The (010) surface of Cs2NH5 [#8] (6.6-Å-thick slab) was studied in HSE06 hybrid DFT, where its calculated E_g equals 3.31 eV.
Within SOGGA11-X, YO2 [#71] (with the lattice vectors of LaO2) is found to have a calculated E_g of 6.69 eV.
Within r2SCAN meta-GGA, Y2NiPt4Si3 [#115] is found to have a calculated E_g of 0.00 eV.
Within r2SCAN meta-GGA, LaRhTe [#216] is found to have a calculated E_g of 0.92 eV.